First-principles data

AgInI2 (I4/mcm) by hybrid DFT (HSE06) => unit cell volume (Z = 4) 550.7 Å³, volume per atom 34.42 Å³
tetragonal FeSb₂O₄ (P4₂/mbc) by RPBE => volume of the unit cell (Z = 4) 478.5 Å³
Cu2Pd2O3 (I41/amd) by r2SCAN+U => conventional cell volume (Z = 4) 368.5 Å³
K9Na3HgBe5F24 (R3) by DFT (r2SCAN) => unit cell volume (hexagonal axes, 126 atoms) 1823 Å³